Computed values

Within r²SCAN, CdIn3AsTe4 (P1) is found to have an ε(0) of 12.3.